CuPd2Ba6 (C2/m, no. 12)
functional: r2SCAN+rVV10
free-carrier plasma frequency: 2.40 eV
rms electron group velocity at EF: 3.62 ×10⁵ m/s
resistivity–mean free path product (ρλ): 32.5 ×10⁻¹⁶ Ω m²
lowest plasma frequency ωp: 2.34 eV
maximum plasma frequency: 2.45 eV
ρλ product along the best axis: 31.6 ×10⁻¹⁶ Ω m²

Sr2Pd4AuAs3 (P-4m2)
functional: r2SCAN
free-carrier plasma frequency: 4.16 eV
rms electron group velocity at EF: 5.50 ×10⁵ m/s
resistivity–mean free path product (ρλ): 16.2 ×10⁻¹⁶ Ω m²
lowest plasma frequency ωp: 3.00 eV
maximum plasma frequency: 4.64 eV
ρλ product along the best axis: 13.1 ×10⁻¹⁶ Ω m²